Simulation summary

According to LAK, wurtzite AlAs (P6₃mc) has a cell volume (Z = 2) of 94.22 Å³.
At the r²SCAN+rVV10 level, YRh2Ge2 (I4/mmm) shows a cell volume V (Z = 2) of 173.2 Å³.
According to SevenNet-0 (machine-learned potential), beta-NiZn (Pm3̄m) has a unit cell volume (2 atoms) of 24.04 Å³.
According to DFT (r2SCAN), Li2SnSiS4 (I-42m) has a unit-cell volume of 318.4 Å³ and a number of formula units Z of 2.
At the r²SCAN+D4 level, BiHg₃Se₄Br (P6₃mc) shows a unit cell volume (18 atoms) of 516.8 Å³ and a volume per atom of 28.71 Å³.
At the DFT (LDA) level, ordered W₀.₇₅Mo₀.₂₅O₃ (I4mm) shows a conventional cell volume of 436.2 Å³ and a number of atoms in the cell of 32.
According to hybrid DFT (HSE06), LiIO₃ (P6₃) has a cell volume V of 136.0 Å³ and a number of atoms in the cell of 10.
At the DFT (r2SCAN) level, Si-XII shows a cell volume (hexagonal axes, 24 atoms) of 436.3 Å³.
According to PET-OMat-S (machine-learned potential), RuAl (I4₁/amd) has a conventional cell volume (8 atoms) of 112.2 Å³.
At the DFT-PBE level, B19 TiPt shows a cell volume V of 62.81 Å³ and a number of atoms in the cell of 4.
According to rev-vdW-DF2, NbBiCl (P3m1) has a volume of the unit cell of 72.31 Å³, a number of formula units Z of 1 and a volume per atom of 24.10 Å³.
At the optB86b-vdW level, rocksalt RbBr shows a unit cell volume of 322.7 Å³ and a number of atoms in the cell of 8.
According to revPBE, rocksalt LaAs (Fm3̄m) has a volume of the unit cell (8 atoms) of 242.6 Å³.
At the r²SCAN+U level, CaZn₁₅V₁₆O₄₈ (P1) shows a unit cell volume (Z = 1) of 870.4 Å³.
According to PET-MAD-S 1.6 (machine-learned potential), Mg3ZnS4 (R-3m) has a volume of the conventional unit cell (hexagonal axes) of 415.4 Å³ and a number of formula units Z of 3.
At the DFT (LDA) level, CsHgSb (P63/mmc) shows a conventional cell volume of 227.2 Å³, a number of atoms in the cell of 6 and a volume per atom of 37.87 Å³.
At the DFT-PBEsol level, rutile-type ZrO₂ shows a unit-cell volume (6 atoms) of 76.27 Å³.
At the PET-OMat-S (machine-learned potential) level, Fe₂CoNi (Pmm2) shows a volume of the unit cell (Z = 1) of 45.70 Å³.
According to DFT-PBEsol, In₂Ga₅N₂Sb₅ (Cm) has a unit cell volume of 606.4 Å³ and a number of formula units Z of 2.
At the PET-OMat-S (machine-learned potential) level, Bi2O3 (Pn-3m) shows a cell volume V (10 atoms) of 174.4 Å³.
At the optB86b-vdW level, Dy₄GaSbS₉ (Aea2) shows a unit-cell volume of 2580 Å³ and a number of atoms in the cell of 120.
According to DFT-PBEsol, ilmenite ZnSnO₃ has a unit cell volume (hexagonal axes, 30 atoms) of 343.6 Å³ and a volume per atom of 11.45 Å³.
According to r²SCAN+U+rVV10, Cs₃KCo₂Br₈ (P3̄m1) has a cell volume of 528.5 Å³, a number of formula units Z of 1 and a volume per atom of 37.75 Å³.
According to r²SCAN+D3(BJ)-ATM, Nb₃Rh₇ (C2/m) has a volume of the unit cell (Z = 2) of 293.6 Å³.